* triclinic C13H14AgClN2O4S2 [P-1, #2]: r2SCAN+rVV10 electron effective mass along a direction 13° from [10−1] 1.7 m₀, electron effective mass along a direction 8° from [101] 4.5 m₀, effective mass of electrons (3° from the normal to the a–c plane) 15 m₀
* CeH2CP2O6 [C2/m]: r2SCAN+U electron effective mass along the a axis 21 m₀
* monoclinic CmTiO3Cl [C2/m, #12]: r²SCAN electron effective mass along b 3.0 m₀, electron effective mass along the a axis 26 m₀
* trigonal ZnNbF6 [P312, #149]: r²SCAN me* along c 36 m₀
* monoclinic AgSbS2 [P2/c, #13]: r²SCAN electron effective mass me* at 8° from a 0.26 m₀, electron effective mass along b 0.49 m₀, me* at 8° from the ab-plane normal 1.4 m₀
* monoclinic AcGaHfO5 [C2/c, #15]: r²SCAN electron effective mass along b 0.38 m₀, effective electron mass at 3° to the a* axis 0.40 m₀, effective mass mn* for electrons 3° away from the c axis 0.44 m₀
* monoclinic KSrNbSe4 [P2_1/m, #11]: r2SCAN+rVV10 electron effective mass along b 0.63 m₀, electron effective mass along a direction 4° from [10−1] 1.4 m₀, electron effective mass along a direction 18° from [101] 3.5 m₀
* hexagonal BiTa7O19 [P-6c2, #188]: r²SCAN electron mass m* in the basal (ab) plane 3.3 m₀, me* along c 6.4 m₀
* monoclinic La2WO4(TeO3)2 [C2/c, #15]: r²SCAN electron effective mass me* at 21° from a 2.5 m₀, electron effective mass along b 4.7 m₀, me* at 21° from the ab-plane normal 5.0 m₀
* monoclinic TlGaS2: r2SCAN+rVV10 me* at 4° from the ab-plane normal 0.38 m₀, effective mass of electrons in the plane perpendicular to that direction 0.43 m₀
* monoclinic Na2Cr(AsO4)(CO3) [P2_1/m, #11]: r2SCAN+U electron effective mass along b 0.83 m₀, effective electron mass at 7° to the a* axis 9.6 m₀, effective mass mn* for electrons 7° away from the c axis 15 m₀
* orthorhombic RbGdHgS3 [Cmcm, #63]: r2SCAN+rVV10 me* along c 0.31 m₀, electron effective mass along the a axis 0.32 m₀, electron effective mass along b 0.56 m₀